compound & space group & functional & undoped carriers of each sign (900 K) [per cm³] \\
\hline
Ba2P7Cl & P21/m & r²SCAN+SOC & 7.2e+15 \\